We ran r2SCAN meta-GGA on Y₂Si₄CN₆ [P2₁/c] and found that its elastic constant C46 is 1.0 GPa.